DFT results

Pd₄Cu₃Sb₂ in C2/m / DFT (r2SCAN) / C11 202 GPa / C12 127 GPa / C13 121 GPa / C22 180 GPa / C23 128 GPa / C33 183 GPa
Au3HfTe4 in P-43m / r2SCAN+rVV10 / C11 53.2 GPa / C12 22.2 GPa / C44 16.8 GPa